Computed values

Crystal & Space group & Theory & Result \\
\hline
Sr2Au3Ga & Pmm2 & DFT-r2SCAN & cell volume (6 atoms) 151.2 Å³; volume per atom 25.20 Å³ \\
Zr$_3$TaO$_3$NS$_4$ & C2/m & DFT-r2SCAN & cell volume (Z = 4) 650.9 Å³ \\
Sr3HfNb2O9 & C2/c & DFT-r2SCAN & cell volume 799.2 Å³; number of formula units Z 4 \\
gallium antimonide-I & - & DFT-PBEsol & cell volume 228.0 Å³; number of atoms in the cell 8 \\
MoCuZn & P4mm & AM05 & cell volume 80.11 Å³; number of atoms in the cell 6 \\
Ga$_4$P$_3$Sb & Amm2 & GFN1-xTB (tight binding) & cell volume 382.8 Å³; number of formula units Z 2 \\
Sc$_5$Pd$_4$Zn & P4/mmm & r2SCAN+rVV10 & cell volume (10 atoms) 177.7 Å³; volume per atom 17.77 Å³ \\
Na$_3$AuCl$_6$ & P2$_1$/c & r2SCAN+rVV10 & cell volume (Z = 2) 477.8 Å³ \\
Y$_5$Ga$_4$ & C2/m & DFT-PBEsol & cell volume 430.1 Å³; number of formula units Z 2; volume per atom 23.89 Å³ \\
Sr$_3$Ti$_2$ReO$_9$ & P$\bar{3}$m1 & r2SCAN+U & cell volume 182.4 Å³; number of formula units Z 1 \\
Ni$_6$Ga$_4$MgAl & I4/mmm & MACE-MPA-0 (machine-learned potential) & cell volume 302.5 Å³; number of atoms in the cell 24; volume per atom 12.61 Å³ \\
Zr$_2$Sn & I4/mmm & DFT-r2SCAN & cell volume 135.0 Å³; number of atoms in the cell 6; volume per atom 22.51 Å³ \\